DFT results

With PBEsol, we obtain for GaAl2N3 (I-4m2, no. 119) (-3% biaxial strain parallel to (001)) a volume of 10.5 Å³ per atom.
With r²SCAN+rVV10, we obtain for Cs2NiTe2 (Immm, no. 71) an electron effective mass of 1.00 electron masses.
Calculations on La2SnO5 (Pnma, no. 62) with r2SCAN yield an electron Frohlich coupling of 2.10, an electron polaron binding of 127 meV, an electron polaron mass of 0.73 m_e and a mean longitudinal polar phonon of 59 meV.
With r²SCAN+rVV10, we obtain for NiCrTe4 (P2/m, no. 10) a states at the Fermi level of 0.34 per eV per atom.
Calculations on amorphous Zr54Ca46 with r2SCAN (remark: a learned potential made the glass; the alloy has partly unmixed; this method failed its lab check) yield a total thermal conductivity (100 K) of 1.81 W/(m K), a total thermal conductivity (150 K) of 2.57 W/(m K), a total thermal conductivity (200 K) of 3.30 W/(m K), a total thermal conductivity (250 K) of 4.03 W/(m K), a total thermal conductivity (400 K) of 6.25 W/(m K) and a total thermal conductivity (500 K) of 7.75 W/(m K).
Calculations on C22H32Cl2Cu2N6O10 (P-1, no. 2) with r²SCAN+rVV10 yield an electrons per atom (filled shells, N 2p) of 3.7, a band centre from the valence band top (filled shells, N 2p) of -5.81 eV, an electrons per atom (filled shells, H 1s) of 0.6, a band centre from the valence band top (filled shells, H 1s) of -6.21 eV, an electrons per atom (filled shells, Cu 3d) of 9.3 and a band centre from the valence band top (filled shells, Cu 3d) of -2.61 eV.
With r2SCAN, we obtain for RbAg(SO4)2 (P-1, no. 2) an electron effective mass of 18.00 electron masses.
With r²SCAN+rVV10, we obtain for K2BaCdBiSb (Pmc2_1, no. 26) a mean Bader basin volume (K) of 24.6 Å³, a mean Bader basin volume (Ba) of 30.0 Å³, a mean Bader basin volume (Cd) of 28.5 Å³, a mean Bader basin volume (Bi) of 57.6 Å³ and a mean Bader basin volume (Sb) of 50.8 Å³.